Calculated properties

Crystal	Functional	Share of a single magnetic ion species in the poorer gap edge's states by dynamical mean field theory (DMFT) [%]	Mean persistent Mn moment (DMFT) [μ_B]
ζ-dimanganese nitride	r2SCAN+DMFT at 600 K	0.00	3.23